Computed values

SevenNet-l3i5 (machine-learned potential) gives VLiTe2 (space group No. 156) a unit cell volume (Z = 2) of 190.5 Å³.

PBEsol gives NbSi (space group F-43m) a unit cell volume of 185.4 Å³ and a number of atoms in the cell of 8.